Formula, Space group, Method, Remark, Result
Sr2TiRuO6, P4/mmm, r²SCAN, other calculations of this phase find no net moment, total spin moment 2.02 μB/formula unit
Fe2PdMn, P3m1, GGA-PBEsol, not the ground state; doubtful, magnetic moment 1.65 μB/formula unit